Simulation summary

r2SCAN run on NbNiB2 [Pnma] finished: isochoric heat capacity (50 K) = 5.6 J/(mol K), isochoric heat capacity (100 K) = 25.2 J/(mol K), isochoric heat capacity (200 K) = 54.4 J/(mol K), isochoric heat capacity (298 K) = 72.0 J/(mol K), isochoric heat capacity (600 K) = 90.8 J/(mol K), isochoric heat capacity (1000 K) = 96.4 J/(mol K)